r²SCAN+U gives SrCuNiF6 in C2 a nearest neighbours (Cu–F) of 1.94 Å, a nearest neighbours (Ni–F) of 1.97 Å and a nearest neighbours (Sr–F) of 2.40 Å.